{"formula": "MgHf6Zr", "sg": "Amm2", "xc": "r2SCAN", "N(E_F) including spin-orbit coupling [per eV per atom]": 0.62, "cohesive energy per atom with spin-orbit coupling (SOC) [eV/atom]": 5.38}
{"formula": "ZrTa₄Nb₅", "sg": "P4/mmm", "xc": "r2SCAN", "N(E_F) including spin-orbit coupling [per eV per atom]": 1.40, "cohesive energy per atom with spin-orbit coupling (SOC) [eV/atom]": 6.71}
{"formula": "AlTi₂Te₄", "sg": "C2/m", "xc": "r2SCAN", "N(E_F) including spin-orbit coupling [per eV per atom]": 0.43}
{"formula": "ScTa₅C₅", "sg": "C2/m", "xc": "r2SCAN", "N(E_F) including spin-orbit coupling [per eV per atom]": 0.29, "cohesive energy per atom with spin-orbit coupling (SOC) [eV/atom]": 7.99}
{"formula": "Yb₂NiRuO₆", "sg": "C2/m", "xc": "r2SCAN+U", "N(E_F) including spin-orbit coupling [per eV per atom]": 0.95}
{"formula": "Ta4GeP", "sg": "P4/mcc", "xc": "r2SCAN", "N(E_F) including spin-orbit coupling [per eV per atom]": 0.60}
{"formula": "Ir₅Zn₂GaB₂", "sg": "P4/mbm", "xc": "r2SCAN", "N(E_F) including spin-orbit coupling [per eV per atom]": 0.22}
{"formula": "InGa₂Te₄", "sg": "I4̄2m", "xc": "r2SCAN+rVV10", "N(E_F) including spin-orbit coupling [per eV per atom]": 0.34}